DFT results

Cs₂YbBrCl₃ [I4mm, no. 107] was studied in r2SCAN+rVV10 shifted to the HSE06 gap, where its long-wavelength index of refraction equals 1.66, its optical permittivity ε_opt equals 2.75, its n(589 nm) equals 1.69, its Δn (long-wavelength limit) equals 0.010, its birefringence at 589 nm equals 0.018 and its constringence equals 22.